Compound; Space group; System; Functional; Median free path (heat carriers) [nm]; Median speed (heat carriers) [km/s]; Median lifetime (heat carriers) [ps]
CoIn2SnO6; R3; at 300 K; r2SCAN+U; 89; 3.0; 21
rhombohedral RbNdS2 (rubidium neodymium sulfide); R-3m, No. 166; at T = 300 K; r2SCAN+rVV10; 25; 2.1; 12